Simulation summary

PET-MAD-S 1.6+D3(BJ) (machine-learned potential) run on ordered In₀.₅Ga₀.₅Te, 2D slab, 2L, θ = 180°, Te atop Ga finished: binding energy of the two layers = 0.269 J/m²